Within r2SCAN+rVV10, Ti3Te2 (space group I4/mmm) is found to have a permittivity at 633 nm (ε1) of 7.2 and a permittivity at 633 nm (ε2) of 18.
Within r2SCAN meta-GGA, orthorhombic intermetallic Ta2Ni (space group Fmmm, no. 69) is found to have an interband ε2 (3 eV) of 14 and an interband ε2 (5 eV) of 16.
monoclinic intermetallic Mn2Rh3Pt4 (space group C2/m, no. 12) was studied in r2SCAN meta-GGA, where its shear modulus equals 101 GPa, its Young's modulus equals 264 GPa, its Poisson ratio equals 0.30, its density equals 15.3 g/cm³, its hydrostatic bulk modulus equals 224 GPa and its universal anisotropy index equals 0.43.
amorphous Si89Ca11 oxynitride with 27% N was studied in r2SCAN+rVV10 (remark: a learned potential made the glass), where its density equals 2.57 g/cm³.
Within r2SCAN with spin–orbit coupling, tetragonal intermetallic Mn3Pt4Al (space group I4/mmm, no. 139) is found to have a magnetic anisotropy constant of 4.68 MJ/m³ and a magnetic anisotropy energy of 1.1 meV per magnetic atom.
Within HSE06 hybrid DFT, substitutional nitrogen on the tellurium site in rhombohedral MgZnTeSe (space group R3m, no. 160) is found to have a transition level above valence band (0/-1) of 0.11 eV and a transition level below conduction band (0/-1) of 2.43 eV.
Within r2SCAN meta-GGA, La6BiO12 (space group R-3) is found to have a states at Fermi level with spin-orbit coupling of 0.52 per eV per atom.
MoRhCu (space group Imm2) was studied in r2SCAN meta-GGA, where its unscreened plasma energy of free electrons equals 5.51 eV, its least unscreened plasma energy over polarisations equals 4.19 eV, its lowest plasmon equals 11.91 eV, its sunlight absorbed by an opaque piece equals 37 %, its daylight through a 10 nm film equals 13 % and its width of hyperbolic range equals 0.00 eV.